First-principles data

[HSE06 with spin–orbit coupling] AgSnAsTe3 (space group P21/m): relaxation-time-normalized conductivity at room temperature (undoped, third-highest principal value) = 7.3e-05 ×10¹⁸ per Ω m s, relaxation-time-normalized conductivity at 600 K (undoped, third-highest principal value) = 0.037 ×10¹⁸ per Ω m s, relaxation-time-normalized conductivity at 900 K (undoped, third-highest principal value) = 0.36 ×10¹⁸ per Ω m s
[r2SCAN with spin–orbit coupling] ZrTe (zirconium monotelluride) (space group P-6m2, hexagonal) (remark: The undoped crystal's own electrons and holes change the coefficient by 10 μV/K or more up to 10²⁰ per cm³ at 300 K, up to 10²⁰ at 600 K and up to 10²¹ at 900 K, and the second set's often at heavier doping and lower temperature too. Those values hang on the overlap, and on giving electrons and holes the same relaxation time. r2SCAN can close a real gap. HSE06 gives these bands no gap): intrinsic σ/τ along the a axis at room temperature = 15 ×10¹⁸ per Ω m s, intrinsic σ/τ along the a axis at 600 K = 21 ×10¹⁸ per Ω m s, intrinsic σ/τ along the a axis at 900 K = 30 ×10¹⁸ per Ω m s, intrinsic c-axis conductivity per unit relaxation time (σ_c/τ) at room temperature = 25 ×10¹⁸ per Ω m s, intrinsic c-axis conductivity per unit relaxation time (σ_c/τ) at T = 600 K = 28 ×10¹⁸ per Ω m s, intrinsic c-axis conductivity per unit relaxation time (σ_c/τ) at T = 900 K = 34 ×10¹⁸ per Ω m s
[HSE06 with spin–orbit coupling] BaPt2P3 (space group P2_1/c, monoclinic): undoped electrical conductivity over relaxation time along the best-conducting direction at room temperature = 0.00035 ×10¹⁸ per Ω m s, undoped electrical conductivity over relaxation time along the best-conducting direction at 600 K = 0.094 ×10¹⁸ per Ω m s, undoped electrical conductivity over relaxation time along the best-conducting direction at 900 K = 0.84 ×10¹⁸ per Ω m s, second-largest principal value of intrinsic σ/τ at room temperature = 0.00026 ×10¹⁸ per Ω m s, second-largest principal value of intrinsic σ/τ at 600 K = 0.062 ×10¹⁸ per Ω m s, second-largest principal value of intrinsic σ/τ at 900 K = 0.49 ×10¹⁸ per Ω m s
[HSE06 with spin–orbit coupling] Sc2Te3 (scandium(III) telluride) (space group R-3, rhombohedral): intrinsic σ/τ along the a axis at room temperature = 0.00010 ×10¹⁸ per Ω m s, intrinsic σ/τ along the a axis at 600 K = 0.058 ×10¹⁸ per Ω m s, intrinsic σ/τ along the a axis at 900 K = 0.56 ×10¹⁸ per Ω m s, intrinsic c-axis conductivity per unit relaxation time (σ_c/τ) at room temperature = 5.2e-05 ×10¹⁸ per Ω m s, intrinsic c-axis conductivity per unit relaxation time (σ_c/τ) at T = 600 K = 0.036 ×10¹⁸ per Ω m s, intrinsic c-axis conductivity per unit relaxation time (σ_c/τ) at T = 900 K = 0.38 ×10¹⁸ per Ω m s
[r2SCAN with spin–orbit coupling] orthorhombic inverse perovskite Ca3SiO (space group Pnma, orthorhombic) (remark: The undoped crystal's own electrons and holes change the coefficient by 10 μV/K or more up to 10¹⁸ per cm³ at 600 K and up to 10¹⁹ at 900 K, and the second set's often at heavier doping and lower temperature too. Those values hang on the gap, and on giving electrons and holes the same relaxation time. r2SCAN usually makes a gap too narrow. HSE06 gives these bands a gap of 0.62 eV): intrinsic c-axis conductivity per unit relaxation time (σ_c/τ) at room temperature = 0.0029 ×10¹⁸ per Ω m s, intrinsic c-axis conductivity per unit relaxation time (σ_c/τ) at T = 600 K = 0.22 ×10¹⁸ per Ω m s, intrinsic c-axis conductivity per unit relaxation time (σ_c/τ) at T = 900 K = 1.1 ×10¹⁸ per Ω m s
[r2SCAN with spin–orbit coupling] open-framework Si (Si24) (space group Cmcm) (remark: The undoped crystal's own electrons and holes change the coefficient by 10 μV/K or more up to 10¹⁹ per cm³ at 900 K, and the second set's often at heavier doping and lower temperature too. Those values hang on the gap, and on giving electrons and holes the same relaxation time. r2SCAN usually makes a gap too narrow. HSE06 gives these bands a gap of 1.03 eV): 600 K conductivity-to-relaxation-time ratio (undoped) = 0.011 ×10¹⁸ per Ω m s, 900 K conductivity-to-relaxation-time ratio (undoped) = 0.17 ×10¹⁸ per Ω m s
[r2SCAN with spin–orbit coupling] Ag2CdGeTe4 (space group I-4, tetragonal) (remark: The undoped crystal's own electrons and holes change the coefficient by 10 μV/K or more up to 10¹⁸ per cm³ at 300 K, up to 10¹⁹ at 600 K and up to 10²⁰ at 900 K, and the second set's often at heavier doping and lower temperature too. Those values, of which some even have their sign reversed, hang on the gap, and on giving electrons and holes the same relaxation time. r2SCAN usually makes a gap too narrow. HSE06 gives these bands a gap of 0.61 eV): 300 K conductivity-to-relaxation-time ratio (undoped) = 0.021 ×10¹⁸ per Ω m s, 600 K conductivity-to-relaxation-time ratio (undoped) = 0.32 ×10¹⁸ per Ω m s, 900 K conductivity-to-relaxation-time ratio (undoped) = 1.1 ×10¹⁸ per Ω m s
[HSE06 with spin–orbit coupling] BaYAgTe3 (space group Cmcm, orthorhombic): 600 K conductivity-to-relaxation-time ratio (undoped) = 7.6e-05 ×10¹⁸ per Ω m s, 900 K conductivity-to-relaxation-time ratio (undoped) = 0.0049 ×10¹⁸ per Ω m s
[r2SCAN with spin–orbit coupling] SrAg2Si2 (space group I4/mmm, tetragonal) (remark: The undoped crystal's own electrons and holes change the coefficient by 10 μV/K or more up to 10²⁰ per cm³ at 300 K, up to 10²¹ at 600 K and up to 10²¹ at 900 K, and the second set's often at heavier doping and lower temperature too. Those values hang on the overlap, and on giving electrons and holes the same relaxation time. r2SCAN can close a real gap): intrinsic σ/τ along the a axis at room temperature = 510 ×10¹⁸ per Ω m s, intrinsic σ/τ along the a axis at 600 K = 510 ×10¹⁸ per Ω m s, intrinsic σ/τ along the a axis at 900 K = 500 ×10¹⁸ per Ω m s, intrinsic c-axis conductivity per unit relaxation time (σ_c/τ) at room temperature = 730 ×10¹⁸ per Ω m s, intrinsic c-axis conductivity per unit relaxation time (σ_c/τ) at T = 600 K = 730 ×10¹⁸ per Ω m s, intrinsic c-axis conductivity per unit relaxation time (σ_c/τ) at T = 900 K = 730 ×10¹⁸ per Ω m s
[r2SCAN with spin–orbit coupling] Rb2TeSe4 (space group C2/m, monoclinic) (remark: The undoped crystal's own electrons and holes change the coefficient by 10 μV/K or more up to 10¹⁸ per cm³ at 900 K, and the second set's often at heavier doping and lower temperature too. Those values hang on the gap, and on giving electrons and holes the same relaxation time. r2SCAN usually makes a gap too narrow. HSE06 gives these bands a gap of 1.62 eV): 600 K conductivity-to-relaxation-time ratio (undoped) = 0.00022 ×10¹⁸ per Ω m s, 900 K conductivity-to-relaxation-time ratio (undoped) = 0.016 ×10¹⁸ per Ω m s
[HSE06 with spin–orbit coupling] Te2Se (space group P6_3mc, hexagonal): intrinsic σ/τ along the a axis at room temperature = 0.00096 ×10¹⁸ per Ω m s, intrinsic σ/τ along the a axis at 600 K = 0.16 ×10¹⁸ per Ω m s, intrinsic σ/τ along the a axis at 900 K = 1.1 ×10¹⁸ per Ω m s, intrinsic c-axis conductivity per unit relaxation time (σ_c/τ) at room temperature = 0.00058 ×10¹⁸ per Ω m s, intrinsic c-axis conductivity per unit relaxation time (σ_c/τ) at T = 600 K = 0.084 ×10¹⁸ per Ω m s, intrinsic c-axis conductivity per unit relaxation time (σ_c/τ) at T = 900 K = 0.57 ×10¹⁸ per Ω m s
[r2SCAN with spin–orbit coupling] CuGaSeS (space group I2_12_12_1, orthorhombic) (remark: The undoped crystal's own electrons and holes change the coefficient by 10 μV/K or more up to 10¹⁸ per cm³ at 900 K, and the second set's often at heavier doping and lower temperature too. Those values hang on the gap, and on giving electrons and holes the same relaxation time. r2SCAN usually makes a gap too narrow. HSE06 gives these bands a gap of 1.72 eV): 600 K conductivity-to-relaxation-time ratio (undoped) = 0.00066 ×10¹⁸ per Ω m s, 900 K conductivity-to-relaxation-time ratio (undoped) = 0.025 ×10¹⁸ per Ω m s
[HSE06 with spin–orbit coupling] HfS3 (hafnium trisulfide) (space group Cmcm, orthorhombic): intrinsic σ/τ along the a axis at 900 K = 7.1e-05 ×10¹⁸ per Ω m s, intrinsic σ/τ along b at 900 K = 1e-05 ×10¹⁸ per Ω m s, intrinsic c-axis conductivity per unit relaxation time (σ_c/τ) at T = 900 K = 0.00026 ×10¹⁸ per Ω m s
[r2SCAN with spin–orbit coupling] ZrSe5 (space group Cmcm) (remark: The undoped crystal's own electrons and holes change the coefficient by 10 μV/K or more up to 10¹⁸ per cm³ at 300 K, up to 10¹⁹ at 600 K and up to 10²⁰ at 900 K, and the second set's often at heavier doping and lower temperature too. Those values, of which some even have their sign reversed, hang on the gap, and on giving electrons and holes the same relaxation time. r2SCAN usually makes a gap too narrow. HSE06 gives these bands a gap of 0.19 eV): intrinsic σ/τ along the a axis at room temperature = 1.0 ×10¹⁸ per Ω m s, intrinsic σ/τ along the a axis at 600 K = 8.5 ×10¹⁸ per Ω m s, intrinsic σ/τ along the a axis at 900 K = 20 ×10¹⁸ per Ω m s, intrinsic σ/τ along b at room temperature = 0.0050 ×10¹⁸ per Ω m s, intrinsic σ/τ along b at 600 K = 0.040 ×10¹⁸ per Ω m s, intrinsic σ/τ along b at 900 K = 0.091 ×10¹⁸ per Ω m s
[r2SCAN with spin–orbit coupling] LiErGe (space group P-62m) (remark: The undoped crystal's own electrons and holes change the coefficient by 10 μV/K or more up to 10²⁰ per cm³ at 300 K, up to 10²⁰ at 600 K and up to 10²¹ at 900 K, and the second set's often at heavier doping and lower temperature too. Those values, of which some even have their sign reversed, hang on the overlap, and on giving electrons and holes the same relaxation time. r2SCAN can close a real gap. In the DFT code and without spin-orbit coupling, HSE06 gives these bands no gap): 300 K conductivity-to-relaxation-time ratio (undoped) = 14 ×10¹⁸ per Ω m s, 600 K conductivity-to-relaxation-time ratio (undoped) = 19 ×10¹⁸ per Ω m s, 900 K conductivity-to-relaxation-time ratio (undoped) = 25 ×10¹⁸ per Ω m s
[HSE06 with spin–orbit coupling] CdZnSe2 (space group P-4m2, tetragonal): intrinsic σ/τ along the a axis at 900 K = 9.7e-05 ×10¹⁸ per Ω m s, intrinsic c-axis conductivity per unit relaxation time (σ_c/τ) at T = 900 K = 9e-05 ×10¹⁸ per Ω m s